DFT results

Compound, Symmetry, System, Theory, Result
HfSiC₂, #156, -2.4% [1-100] uniaxial strain, r²SCAN, direction-averaged hole mass mh (harmonic mean) 0.605 m₀
Y2AsPO8, I-4m2, -, rSCAN, direction-averaged hole mass mh (harmonic mean) 3.462 m₀
ordered Rb₀.₅K₀.₅GaH₂, #38, -, G₀W₀@r2SCAN, minimum direct gap from r²SCAN-based G₀W₀ 2.18 eV; minimum direct gap minus fundamental gap from G0W0 on top of r2SCAN 0.02 eV
BaZnSbH, #156, -, r²SCAN, net magnetization 0.0 Bohr magnetons per atom
Cs₂PdICl₅, #107, -, "HSE06, on r2SCAN+rVV10's cells", pressure coefficient of the HSE06 band gap -277.1 meV per GPa
(H3O)KSO4, Cc, -, r2SCAN+rVV10, D_calc 2.19 g/cc; energy above the convex hull of competing phases 42 meV/atom; crystal binding energy relative to isolated atoms 4.00 eV atom⁻¹
CsNbSe₃, #36, -, r2SCAN+rVV10, heat of formation -1.2 eV atom⁻¹
LiPdCuAu, #129, -, r²SCAN, heat of formation -0.3 eV atom⁻¹
Li₃IrH₂, #164, -, "phonons alone in PBEsol, at 300 K", electron λ_mfp(300 K) 10.4 nm
KBaHgBi, #216, -, r²SCAN, average volume per atom 37 Å³ per atom
"Hg in 1000 nm of Ga16In20N36, doped to 1e18 cm⁻³", -, -, HSE06 multiphonon and radiative capture in SRH statistics, log10 SRH carrier lifetime -8.87 s
SrCuSbOS₂, #11, -, r2SCAN+rVV10, average volume per atom 19 Å³ per atom
Gd2FeB6, Pmma, -, GGA-PBE, heat of formation -0.5 eV atom⁻¹
ordered Mg₀.₅Cd₀.₅S₀.₆₂₅Se₀.₃₇₅, #160, -, PET-OMat-S (machine-learned potential), Hill-averaged shear modulus GH 16.79 GPa; E_Hill 45.30 GPa; c11 74.51 GPa; c12 41.83 GPa; c13 33.94 GPa; c33 81.16 GPa
LiTlO, #166, -, r2SCAN+rVV10, net magnetization 0.0 Bohr magnetons per atom
Ga₆TeSe₃S₂, #8, "sheet, 3L", HSE06@PBE, "computed direct gap Eg,dir 1.856 eV"